DFT results

PrHg₂ (space group P6/mmm, #191) by SCAN (remark: not the ground state; doubtful: it relaxed to a cell whose proportions differ from the given one's by over 8%) → total magnetic moment per formula unit 2.51 μB
Cs₂LaBr₅ (space group Pnma, #62) by HSEsol → magnetic moment per formula unit 0.00 μB
Ti₄Zn₂O (space group Fd3̄m, #227) by DFT (r2SCAN) → total spin moment per formula unit 0.00 μB
K₄HBr₃ (space group Pm3̄m, #221) by r²SCAN+rVV10 → magnetic moment 0.00 μB/formula unit
β-Ga2O3 (space group C2/m) by hybrid DFT (HSE06) → net magnetic moment 0.00 μB per formula unit
IrSi₃P₃ (space group Cm, #8) by DFT (PBE) → net moment per formula unit 0.00 μB
Cs₂LiTlF₆ (space group Fm3̄m, #225) by DFT (PBEsol) → total spin moment 0.00 μB/formula unit
YIrSi (space group P2₁3, #198) by DFT (PBE) → magnetic moment per formula unit 0.00 μB